First-principles data

compound  space group  case  method  result
alpha-Ag₃VO₄  -  temperature: 300  Boltzmann equation in r²SCAN+U  mean fractional linewidth ⟨Γ/ω⟩ at T = 300 K from the r2SCAN+U phonon Boltzmann equation 9.65 %
orthorhombic PtVO₄  Cmmm, #65  temperature: 300  Boltzmann equation in r²SCAN+U  mean fractional linewidth ⟨Γ/ω⟩ at T = 300 K from the r2SCAN+U phonon Boltzmann equation 0.94 %; off-diagonal share of the phonon thermal conductivity at 300 K in an r2SCAN+U BTE calculation 0.45 %